Within HSE06, Ni at the vanadium position (Ni<sub>V</sub>) in scheelite-type yttrium orthovanadate in I4<sub>1</sub>/a (25% Ni) (remark: doubtful: the cells may be in different spin or electronic states, so their differences needn't come from the stated change) is found to have an average nearest-neighbor distance at the 4-coordinate dopant site of 1.789 Å and a per-atom volume change ΔV/V<sub>0</sub> of 1.176 %.